Computed values

At the DFT (PBE) level, Ru11Mo (space group No. 25) shows a cell volume of 167.0 Å³ and a number of atoms in the cell of 12.
According to DFT (LDA), CuSb2Au (space group No. 65) has a volume of the conventional unit cell of 162.7 Å³, a number of formula units Z of 2 and a volume per atom of 20.34 Å³.